DFT results

According to band alignment (HSE06, as a correction to r2SCAN+rVV10), the (10-10) surface of CaSnF6 (P-31c) (against: Si) (remark: about 0.8 eV more on a face of like energy) has a HSE06 conduction-band discontinuity ΔE_C at the lowest-energy face with respect to silicon of 0.04 eV and a lowest barrier to carrier injection from silicon with the HSE06 hybrid functional of 0.04 eV.